Ge–O glass (33.3 at.% Ge and 66.7 at.% O), point defect Ti$_\text{Ge}$, average over sites by HSE06 (remark: this method failed its lab check; a learned potential made the glass) → ε(+/0) − E$_{v}$ 0.48 eV, donor ionization energy (+/0) 4.75 eV, ε(-/2-) − E$_{v}$ 5.19 eV, E$_{c}$ − ε(-/2-) 0.04 eV
BaIn$_{2}$La$_{2}$O$_{7}$ (P4$_{2}$/mnm), point defect Mg$_\text{La}$ by HSE06 (remark: further charges may be stable) → ε(+/0) − E$_{v}$ 0.11 eV, donor ionization energy (+/0) 3.97 eV, acceptor ionization energy (0/-) 0.40 eV, E$_{c}$ − ε(0/-) 3.68 eV
B$_{4}$Ba$_{2}$O$_{11}$Sc$_{2}$ (C2/c), point defect Ba$_\text{Sc}$, Wyckoff site 4a, x = 0, y = 0, z = 0 by r2SCAN with HSE06 band edges (remark: further charges may be stable) → acceptor ionization energy (0/-) 1.20 eV, E$_{c}$ − ε(0/-) 4.11 eV
Cd$_{4}$Se$_{3}$Te (Pmm2), point defect Vac$_\text{Se}$, 2g site at (0, 0.26, 0.78) by DD-RSH-CAM (remark: further charges may be stable) → ε(2+/0) − E$_{v}$ 1.22 eV, E$_{c}$ − ε(2+/0) 0.48 eV
CdMgSe$_{2}$ (P3m1), point defect N$_\text{Se}$, Wyck. 1b, frac. coords. 1/3 2/3 0.11 by r2SCAN+rVV10 with HSE06 band edges → ε(3+/2+) − E$_{v}$ 0.05 eV, E$_{c}$ − ε(3+/2+) 2.31 eV, acceptor ionization energy (0/-) 0.37 eV, E$_{c}$ − ε(0/-) 1.99 eV
Mg$_{3}$O$_{4}$Zn (Cm), point defect Cl$_\text{O}$, Wyckoff site 2a, x = 0.3, y = 0, z = 0.3 by HSE06 (remark: further charges may be stable) → ε(+/0) − E$_{v}$ 4.21 eV, donor ionization energy (+/0) 0.11 eV
orthorhombic zirconium(IV) nitride, point defect H$_\text{i}$ by r2SCAN with HSE06 band edges → ε(+/-) − E$_{v}$ 1.78 eV, E$_{c}$ − ε(+/-) 0.20 eV
pyrochlore yttrium pyrogermanate (Fd$\bar{3}$m), point defect Vac$_\text{O}$, crystallographic site 48f, atomic coordinates (0.42, 0.12, 0.12) by HSE06 → ε(2+/0) − E$_{v}$ 3.50 eV, E$_{c}$ − ε(2+/0) 1.69 eV, acceptor ionization energy (0/-) 4.98 eV, E$_{c}$ − ε(0/-) 0.20 eV, ε(-/2-) − E$_{v}$ 5.00 eV, E$_{c}$ − ε(-/2-) 0.19 eV
monoclinic gallium oxide, nearest-neighbor Sn$_\text{Ga}$–C$_\text{O}$ pair by r2SCAN (remark: C_O–Sn_Ga(+5) may not be converged) → ε(5+/+) − E$_{v}$ 1.04 eV
B$_{2}$K$_{2}$O$_{6}$Zr (R$\bar{3}$m), point defect Vac$_\text{O}$ by HSE06 → ε(2+/+) − E$_{v}$ 2.90 eV, E$_{c}$ − ε(2+/+) 2.40 eV, ε(+/0) − E$_{v}$ 3.03 eV, donor ionization energy (+/0) 2.27 eV, acceptor ionization energy (0/-) 5.02 eV, E$_{c}$ − ε(0/-) 0.28 eV
alpha-quartz SiO2 (P3221), Al on Si's site next to interstitial K by PBE0 (remark: the host may rearrange around Al_Si–K_i(-2); some electrons of Al_Si–K_i(-2) may be the host's own) → ε(0/2-) − E$_{v}$ 7.61 eV
bismuth triiodide (P$\bar{3}$1m), point defect Se$_\text{I}$ by HSE06 → ε(+/-) − E$_{v}$ 0.91 eV, E$_{c}$ − ε(+/-) 1.97 eV